Computed values

Rb3Sc2Cl9 (R-3c), (01-12) surface, ending in half a plane of Cl over Rb | r2SCAN+rVV10 | surface energy per unit area: 0.18 J/m2
(301) tetragonal RbKSn2 surface (I4_1/acd, tetragonal) | r2SCAN+rVV10 (remark: perhaps lowered by a distortion) | surface energy per unit area: 0.35 J/m2
(001) monoclinic Ga4SiO8 surface (C2/m, monoclinic), 15.1 Å thick film | r2SCAN+D4 | surface energy per unit area: 1.81 J/m2
(103) tetragonal HgSnAs2 surface (I-42d, tetragonal) | r2SCAN | surface energy per unit area: 0.44 J/m2
cubic potassium hexabromoiridate(IV), (111) face, 11.7 Å thick film | BEEF-vdW (remark: doubtful: it includes the strain energy of another functional's geometry) | surface energy per unit area: 0.13 J/m2
(110) cubic VFeSb surface, VFeSb termination above VFeSb | r2SCAN | surface energy per unit area: 1.48 J/m2
(100) tetragonal CsPb2F5 surface (I4/mmm, tetragonal), 9.4 Å thick film | r2SCAN (remark: doubtful: the cells may differ in a second way, such as a distortion that only some of them made, so their differences needn't come from the stated change) | surface energy per unit area: 0.17 J/m2
Rh2O3 (Pbcn), (100) surface, ending in O over Rh | r2SCAN | surface energy per unit area: 1.57 J/m2
(100) orthorhombic TiRuSi surface (Pnma, orthorhombic), 9.0 Å thick film | r2SCAN | surface energy per unit area: 2.75 J/m2
(111) tetragonal MgPt2Be2 surface (P4_2/mnm, tetragonal) | PBEsol | surface energy per unit area: 1.91 J/m2
Cs2SrSn2Se4 (C2/m), (010) surface, 4.2 Å film | PBEsol+D3 (remark: doubtful: it includes the strain energy of another functional's geometry) | surface energy per unit area: 0.36 J/m2
(10-10) hexagonal AuCrS2 surface (P6_3/mmc, hexagonal) | r2SCAN | surface energy per unit area: 0.61 J/m2
(100) monoclinic Lu7BiMo4O24 surface (P2, monoclinic) | r2SCAN+U | surface energy per unit area: 0.90 J/m2
(100) orthorhombic KAuS5 surface (Ibam, orthorhombic), 4 S termination above S | r2SCAN | surface energy per unit area: 0.13 J/m2
(01-12) rhombohedral MgB9N surface (R-3m, rhombohedral), Mg (out of MgN) termination above N (out of MgN) and B | r2SCAN | surface energy per unit area: 3.48 J/m2
(100) monoclinic BaVAs2O8 surface (P2_1/c, monoclinic), O termination above O, O and BaAs | r2SCAN+U | surface energy per unit area: 0.58 J/m2